Computed values

| compound | symmetry | case | functional | remark | result |
|---|---|---|---|---|---|
| monoclinic Ba2V3O9 | P2_1, No. 4 | +1% biaxial strain in the (001) plane, other dimensions held | HSE12 | - | computed E_gap 3.72 eV |
| tetragonal CaCuGe3 | I4mm, No. 107 | - | r²SCAN | - | R at λ = 450 nm 58 %; R at λ = 550 nm 55 %; R at λ = 633 nm 60 %; R at λ = 650 nm 61 % |
| junction between CaZrO3 and K0.5Ag0.5TaO3 (substrate: KTaO3(001)) | - | - | a dielectric-dependent hybrid+SOC | - | valence band discontinuity ΔE_v (positive if higher in the first layer) -0.585 eV; computed energy gap of the first layer 6.178 eV; computed energy gap of the second layer 3.576 eV |
| C16 Zr2Ni | I4/mcm, No. 140 | +2.25% uniaxial strain along [110], other dimensions held | r²SCAN | - | lowest zone-center optical phonon frequency (negative if imaginary) 118.1 cm⁻¹ |
| tetragonal YAlSbAsO8 | I-4m2, No. 119 | - | MACE-MPA-0 (machine-learned potential) | - | lowest zone-center optical phonon frequency (negative if imaginary) -208.1 cm⁻¹ |
| monoclinic LaZnAl | C2/m, No. 12 | - | HSE06 | - | compression modulus 56 GPa |
| orthorhombic Si2ON2 | Cmc2_1, No. 36 | Va_N | r²SCAN with HSE06 band edges | further charges may be stable | zero-phonon line (ZPL) for electron capture at q = +1 3.62 eV; E_rel (e⁻ capture at q = +1) 1.42 eV; mean phonon energy ħω for electron capture at q = +1 75 meV; HR factor S, lower limit (e⁻ capture, charge state +1) 18.9; classical electron capture barrier for charge state +1 0.85 eV; luminescence band maximum for radiative capture of an electron by the defect with charge +1 2.19 eV |
| tetragonal In2SnS | I-42d, No. 122 | -1.5% biaxial strain in the (001) plane | LDA | without LO-TO splitting | highest phonon wavenumber at q = 0 (without LO–TO splitting) 242 cm⁻¹ |